formula; symmetry; case; functional; magnetic moment per atom [μB per atom]
Fe3V2O10; P-1; -; r²SCAN+U; 0.00
RbGeBO4; #159; -; DFT-PBE; 0.00
rock-salt GdN; -; (0 0 1) surface, thickness t = 19.7 Å; DFT-PBE; 3.50
KMn3O4; #82; -; r²SCAN+U; 0.50